DFT results

Fr2PbCl4 [No. 139] by r2SCAN+rVV10 → E(VB) − E(VB−1) 1.63 eV
CsLiZnTe2 [I-4m2] by r2SCAN+rVV10 → E(VB) − E(VB−1) 0.00 eV